DFT results

## rhombohedral Sn8Sb3 (R-3m, No. 166)
r2SCAN+rVV10 results
states at the Fermi level: 0.47 per eV per atom

## rhombohedral AuAg2PdMg4 (R-3m, No. 166)
r²SCAN results
states at the Fermi level: 0.26 per eV per atom

## hexagonal Ga6Ca2Sr (P6/mmm, No. 191)
r²SCAN results
states at the Fermi level: 0.41 per eV per atom

## cubic SnRhCoMg (F-43m, No. 216)
r²SCAN results
states at the Fermi level: 0.25 per eV per atom